| Crystal | Space group | Method | Remark | Result |
|---|---|---|---|---|
| fluorite-type SiO2 | Fm-3m | non-SCC DFTB (tight binding) | - | cell volume V (12 atoms) 89.60 Å³ |
| ZnAu2SiS4 | Pmn21 | HSE06 | - | unit cell volume 350.2 Å³; number of atoms in the cell 16 |
| CaBiFe2O6 | I4mm | r2SCAN+U | - | unit-cell volume (20 atoms) 236.0 Å³ |
| W2Na3N5 | I41 | r2SCAN | - | cell volume (Z = 8) 1257 Å³ |
| HgPbAg2Te3S | Cm | r2SCAN+rVV10 | - | volume of the conventional unit cell 505.6 Å³; number of formula units Z 2 |
| ThAsTe2 | Cmcm | r2SCAN+rVV10 | - | cell volume V (16 atoms) 459.5 Å³; volume per atom 28.72 Å³ |
| Cu4USi2 | Cmmm | r2SCAN | - | unit-cell volume 204.3 Å³; number of formula units Z 2 |
| La2CuVO6 | P4/mmm | PBEsol | - | cell volume V (10 atoms) 115.3 Å³; volume per atom 11.53 Å³ |
| Ga2Sc2LuN5 | R-3m | r2SCAN+D3(BJ) | - | unit cell volume (hexagonal axes) 325.3 Å³; number of atoms in the cell 30 |
| Sn2Ge5Si | P3m1 | LDA | - | cell volume 200.7 Å³; number of atoms in the cell 8; volume per atom 25.09 Å³ |
| Ti2NbTaCo4Si4 | Pmm2 | PBEsol | - | unit cell volume (12 atoms) 155.4 Å³ |
| SnMg2GeN4 | Pmn21 | LDA | - | unit-cell volume (16 atoms) 201.5 Å³ |
| Ni2PrSb2 | I4/mmm | PBE+U | not the ground state; doubtful: the cell isn't fully relaxed | unit cell volume (10 atoms) 204.2 Å³ |
| sinoite (Si2ON2) | - | r2SCAN | - | volume of the conventional unit cell (20 atoms) 237.4 Å³ |
| Cr3Sb4O6F6 | I23 | PBE | - | volume of the unit cell (Z = 2) 576.8 Å³ |
| cubic Laves phase Al2La | - | AM05 | - | volume of the conventional unit cell (Z = 8) 521.3 Å³; volume per atom 21.72 Å³ |
| ThGe | Pnma | r2SCAN | - | conventional cell volume 206.8 Å³; number of atoms in the cell 8; volume per atom 25.85 Å³ |
| Si3Ge | P-4m2 | SCAN | - | cell volume V 82.51 Å³; number of formula units Z 1; volume per atom 20.63 Å³ |
| TiPBr | P3m1 | MACE-MPA-0+D3(BJ) (machine-learned potential) | - | unit-cell volume 68.17 Å³; number of atoms in the cell 3 |
| D022 AlNi3 | - | HISS | doubtful: it relaxed to a cell whose proportions differ from the given one's by over 8% | conventional cell volume (Z = 2) 86.79 Å³; volume per atom 10.85 Å³ |
| WZnN2 | P63/mmc | PET-OMAD-S (machine-learned potential) | - | cell volume 78.36 Å³; number of atoms in the cell 8; volume per atom 9.796 Å³ |
| GaAuCaSr | R3m | PBEsol | - | cell volume V (hexagonal axes, Z = 3) 375.0 Å³ |
| L10 NiCo | - | PBEsol | - | volume of the conventional unit cell (2 atoms) 20.72 Å³ |
| Al3NPAs | P3m1 | r2SCAN | - | cell volume V 210.3 Å³; number of atoms in the cell 12 |